First-principles data

| Crystal | Space group | System | Theory | Result |
|---|---|---|---|---|
| NdZnSn | P6₃/mmc | - | ab initio molecular dynamics (r2SCAN, at a learned potential's melting point) | enthalpy of fusion from ab initio molecular dynamics 95.1 kJ/mol; (V_liquid − V_solid)/V_solid at Tm 6.9 %; mean atomic volume of the crystal at the computed melting point from first-principles molecular dynamics 26.45 A^3/atom; AIMD liquid density at the calculated melting point 6.43 g/cm³; atom-averaged self-diffusivity of the melt at the predicted melting point from first-principles molecular dynamics 2.0 10⁻⁵ cm²/s; DFT-MD melt DOS(EF) at the computed melting point 0.60 per eV and atom |
| Zr₄AuIn₃ | P4/mmm | - | ab initio molecular dynamics (r2SCAN, at a learned potential's melting point) | enthalpy of fusion from ab initio molecular dynamics 180.8 kJ/mol; (V_liquid − V_solid)/V_solid at Tm 6.3 %; mean atomic volume of the crystal at the computed melting point from first-principles molecular dynamics 22.56 A^3/atom; AIMD liquid density at the calculated melting point 7.84 g/cm³; atom-averaged self-diffusivity of the melt at the predicted melting point from first-principles molecular dynamics 0.4 10⁻⁵ cm²/s; DFT-MD melt DOS(EF) at the computed melting point 0.86 per eV and atom |
| YGe₃ | Cmcm | - | ab initio molecular dynamics (r2SCAN, at a learned potential's melting point) | enthalpy of fusion from ab initio molecular dynamics 88.4 kJ/mol; (V_liquid − V_solid)/V_solid at Tm 7.4 %; mean atomic volume of the crystal at the computed melting point from first-principles molecular dynamics 21.78 A^3/atom; AIMD liquid density at the calculated melting point 5.44 g/cm³; atom-averaged self-diffusivity of the melt at the predicted melting point from first-principles molecular dynamics 1.9 10⁻⁵ cm²/s; DFT-MD melt DOS(EF) at the computed melting point 0.45 per eV and atom |
| HfCuSn | P6₃mc | - | ab initio molecular dynamics (r2SCAN, at a learned potential's melting point) | enthalpy of fusion from ab initio molecular dynamics 68.1 kJ/mol; (V_liquid − V_solid)/V_solid at Tm 6.6 %; mean atomic volume of the crystal at the computed melting point from first-principles molecular dynamics 19.36 A^3/atom; AIMD liquid density at the calculated melting point 9.67 g/cm³; atom-averaged self-diffusivity of the melt at the predicted melting point from first-principles molecular dynamics 0.8 10⁻⁵ cm²/s; DFT-MD melt DOS(EF) at the computed melting point 0.60 per eV and atom |
| Nd₂OsSi₂ | C2/m | - | ab initio molecular dynamics (r2SCAN+rVV10, at a learned potential's melting point) | enthalpy of fusion from ab initio molecular dynamics 154.0 kJ/mol; (V_liquid − V_solid)/V_solid at Tm 6.4 %; mean atomic volume of the crystal at the computed melting point from first-principles molecular dynamics 22.62 A^3/atom; AIMD liquid density at the calculated melting point 7.38 g/cm³; DFT-MD melt DOS(EF) at the computed melting point 0.66 per eV and atom |
| Pd7In5 | P2/m | temperature: melting, phases: both | ab initio molecular dynamics (r2SCAN, at a learned potential's melting point) | enthalpy of fusion from ab initio molecular dynamics 125 kJ/mol; volume change on fusion ΔV/Vs from first-principles MD 4.8 %; AIMD liquid density at the calculated melting point 9.54 g/cm³; DFT-MD melt DOS(EF) at the computed melting point 0.41 per eV and atom; mean atomic volume of the crystal at the computed melting point from first-principles molecular dynamics 18.27 A^3/atom |
| NdZn₁₁ | I4₁/amd | - | ab initio molecular dynamics (r2SCAN, at a learned potential's melting point) | enthalpy of fusion from ab initio molecular dynamics 178 kJ/mol; (V_liquid − V_solid)/V_solid at Tm 7.7 %; mean atomic volume of the crystal at the computed melting point from first-principles molecular dynamics 16.72 A^3/atom; AIMD liquid density at the calculated melting point 6.63 g/cm³; atom-averaged self-diffusivity of the melt at the predicted melting point from first-principles molecular dynamics 1.7 10⁻⁵ cm²/s; DFT-MD melt DOS(EF) at the computed melting point 0.33 per eV and atom |
| CaCuP | P6₃/mmc | temperature: melting, phases: both | ab initio molecular dynamics (r2SCAN, at a learned potential's melting point) | enthalpy of fusion from ab initio molecular dynamics 96.3 kJ/mol; volume change on fusion ΔV/Vs from first-principles MD 15.6 %; AIMD liquid density at the calculated melting point 3.17 g/cm³; atom-averaged self-diffusivity of the melt at the predicted melting point from first-principles molecular dynamics 3.5 10⁻⁵ cm²/s; DFT-MD melt DOS(EF) at the computed melting point 0.21 per eV and atom; mean atomic volume of the crystal at the computed melting point from first-principles molecular dynamics 20.30 A^3/atom |